Simulation summary

Compound; Symmetry; Case; Method; Result; measured
wolframite-type zinc molybdate (ZnMoO4); -; -; a learned potential, harmonic, on a structure that the potential relaxed and DFT didn't; "ratio of the lowest phonon gap's upper edge to its lower (1 if there is no gap) by a learned potential 1.03; zero-point energy by a learned potential 71.5 meV per atom; vibrational entropy at 298 K by a learned potential 112.8 J/(mol K)"; ZnMoO4 (P-1): standard entropy = 133.72 J/(mol K)
HfNiAs2; #194; -; PET-MAD, harmonic, on a structure that the potential relaxed and DFT didn't; "ratio of the lowest phonon gap's upper edge to its lower (1 if there is no gap) by a learned potential 1.04; zero-point energy by a learned potential 30.4 meV per atom; vibrational entropy at 298 K by a learned potential 134.0 J/(mol K)"; -
Fe3Ru3Ag; #25; -; PET-OMat, harmonic, on a structure that the potential relaxed and DFT didn't; "ratio of the lowest phonon gap's upper edge to its lower (1 if there is no gap) by a learned potential 1; zero-point energy by a learned potential 34.7 meV per atom; vibrational entropy at 298 K by a learned potential 211.4 J/(mol K)"; -
LaPd2Al2; #129; -; a learned potential, harmonic, on a structure that the potential relaxed and DFT didn't; "ratio of the lowest phonon gap's upper edge to its lower (1 if there is no gap) by a learned potential 1.62; zero-point energy by a learned potential 30.5 meV per atom; vibrational entropy at 298 K by a learned potential 180.5 J/(mol K)"; -
LaBiPdS5; P21; -; PET-MAD, harmonic, on a structure that the potential relaxed and DFT didn't; "ratio of the lowest phonon gap's upper edge to its lower (1 if there is no gap) by a learned potential 1.05; zero-point energy by a learned potential 34.1 meV per atom; vibrational entropy at 298 K by a learned potential 271.2 J/(mol K)"; -
InIrO; #148; -; PET-MAD, harmonic, on a structure that the potential relaxed and DFT didn't; "ratio of the lowest phonon gap's upper edge to its lower (1 if there is no gap) by a learned potential 1.04; zero-point energy by a learned potential 43.1 meV per atom; vibrational entropy at 298 K by a learned potential 89.1 J/(mol K)"; -
InNbO3; #29; -; PET-MAD, harmonic, on a structure that the potential relaxed and DFT didn't; "ratio of the lowest phonon gap's upper edge to its lower (1 if there is no gap) by a learned potential 1.08; zero-point energy by a learned potential 55.7 meV per atom; vibrational entropy at 298 K by a learned potential 127.0 J/(mol K)"; -
rhombohedral BiFeO3; R3c; -; a learned potential, harmonic, on a structure that the potential relaxed and DFT didn't; "ratio of the lowest phonon gap's upper edge to its lower (1 if there is no gap) by a learned potential 1.19; zero-point energy by a learned potential 56.4 meV per atom; vibrational entropy at 298 K by a learned potential 117.5 J/(mol K)"; -
Ag8Cd3Zn12Ga8SnS32; #1; -; a learned potential, harmonic, on a structure that the potential relaxed and DFT didn't; "ratio of the lowest phonon gap's upper edge to its lower (1 if there is no gap) by a learned potential 1.18; zero-point energy by a learned potential 37.7 meV per atom; vibrational entropy at 298 K by a learned potential 2074 J/(mol K)"; -
Be3Sb2P4; #12; -; PET-MAD, harmonic, on a structure that the potential relaxed and DFT didn't; "ratio of the lowest phonon gap's upper edge to its lower (1 if there is no gap) by a learned potential 1; zero-point energy by a learned potential 58.3 meV per atom; vibrational entropy at 298 K by a learned potential 207.0 J/(mol K)"; -
Ru3Te5; #36; -; PET-MAD, harmonic, on a structure that the potential relaxed and DFT didn't; "ratio of the lowest phonon gap's upper edge to its lower (1 if there is no gap) by a learned potential 1; zero-point energy by a learned potential 28.2 meV per atom; vibrational entropy at 298 K by a learned potential 279.2 J/(mol K)"; -
Ta3N2; #139; -; PET-MAD, harmonic, on a structure that the potential relaxed and DFT didn't; "ratio of the lowest phonon gap's upper edge to its lower (1 if there is no gap) by a learned potential 2.08; zero-point energy by a learned potential 55.8 meV per atom; vibrational entropy at 298 K by a learned potential 120.5 J/(mol K)"; -
LiCa2LaZr4As8O32; #121; element: Li; a learned potential, harmonic, on a structure that the potential relaxed and DFT didn't; "ratio of the lowest phonon gap's upper edge to its lower (1 if there is no gap) by a learned potential 1.36; zero-point energy by a learned potential 76.9 meV per atom; vibrational entropy at 298 K by a learned potential 859 J/(mol K); mean frequency of Li's vibrations by a learned potential 243 cm⁻¹; root-mean-square displacement of Li along one axis at 298 K by a learned potential 0.156 Å"; -
Ge2Te; #63; -; PET-MAD, harmonic, on a structure that the potential relaxed and DFT didn't; "ratio of the lowest phonon gap's upper edge to its lower (1 if there is no gap) by a learned potential 1; zero-point energy by a learned potential 28.0 meV per atom; vibrational entropy at 298 K by a learned potential 115.8 J/(mol K)"; -
lanthanum nickel manganite (La2NiMnO6); #155; -; a learned potential, harmonic, on a structure that the potential relaxed and DFT didn't; "ratio of the lowest phonon gap's upper edge to its lower (1 if there is no gap) by a learned potential 1; zero-point energy by a learned potential 60.7 meV per atom; vibrational entropy at 298 K by a learned potential 210 J/(mol K)"; -
Sr2ZnCoO4; P3121; -; PET-OMat, harmonic, on a structure that the potential relaxed and DFT didn't; "ratio of the lowest phonon gap's upper edge to its lower (1 if there is no gap) by a learned potential 1.24; zero-point energy by a learned potential 46.3 meV per atom; vibrational entropy at 298 K by a learned potential 225.6 J/(mol K)"; -
SrRh2Ge4; #194; -; PET-MAD, harmonic, on a structure that the potential relaxed and DFT didn't; "ratio of the lowest phonon gap's upper edge to its lower (1 if there is no gap) by a learned potential 1; zero-point energy by a learned potential 26.8 meV per atom; vibrational entropy at 298 K by a learned potential 254.8 J/(mol K)"; -
Sm2NiO4; #138; element: O; a learned potential, harmonic, on a structure that the potential relaxed and DFT didn't; "ratio of the lowest phonon gap's upper edge to its lower (1 if there is no gap) by a learned potential 1.04; zero-point energy by a learned potential 54.2 meV per atom; vibrational entropy at 298 K by a learned potential 167.3 J/(mol K); mean frequency of O's vibrations by a learned potential 379 cm⁻¹; root-mean-square displacement of O along one axis at 298 K by a learned potential 0.093 Å"; -
Na3Li3Fe3P4O16; #199; -; a learned potential, harmonic, on a structure that the potential relaxed and DFT didn't; "ratio of the lowest phonon gap's upper edge to its lower (1 if there is no gap) by a learned potential 1.08; zero-point energy by a learned potential 81.7 meV per atom; vibrational entropy at 298 K by a learned potential 554 J/(mol K)"; -
Na6Cu3P4O16; #220; -; a learned potential, harmonic, on a structure that the potential relaxed and DFT didn't; "ratio of the lowest phonon gap's upper edge to its lower (1 if there is no gap) by a learned potential 1.04; zero-point energy by a learned potential 80.7 meV per atom; vibrational entropy at 298 K by a learned potential 568 J/(mol K)"; -
Y2IrO5; #12; -; PET-OMat, harmonic, on a structure that the potential relaxed and DFT didn't; "ratio of the lowest phonon gap's upper edge to its lower (1 if there is no gap) by a learned potential 1; zero-point energy by a learned potential 61.6 meV per atom; vibrational entropy at 298 K by a learned potential 160.0 J/(mol K)"; -
calcium metaborate (CaB2O4); #14; -; a learned potential, harmonic, on a structure that the potential relaxed and DFT didn't; "ratio of the lowest phonon gap's upper edge to its lower (1 if there is no gap) by a learned potential 1; zero-point energy by a learned potential 112.8 meV per atom; vibrational entropy at 298 K by a learned potential 74.2 J/(mol K)"; CaB2O4 (orthorhombic): standard entropy = 105 J/(mol K) (298 K)
Cd2BeO3; Pca21; -; PET-MAD, harmonic, on a structure that the potential relaxed and DFT didn't; "ratio of the lowest phonon gap's upper edge to its lower (1 if there is no gap) by a learned potential 1; zero-point energy by a learned potential 66.1 meV per atom; vibrational entropy at 298 K by a learned potential 124.8 J/(mol K)"; -
Hf2WB6; R-3m; -; a learned potential, harmonic, on a structure that the potential relaxed and DFT didn't; "ratio of the lowest phonon gap's upper edge to its lower (1 if there is no gap) by a learned potential 2.08; zero-point energy by a learned potential 87.1 meV per atom; vibrational entropy at 298 K by a learned potential 137.7 J/(mol K)"; -